Simulation summary

We ran DFT (r2SCAN) on rhombohedral Co8ZrY3 (R3m, #160) and found that its convex hull distance ΔE_hull is 65 meV per atom, its E_coh is 4.76 eV/atom, its DOS at the Fermi level is 0.95 per eV per atom, its band value of the electronic specific heat coefficient is 26.8 mJ/(mol K²) and its ρ_calc is 7.67 g/cm³.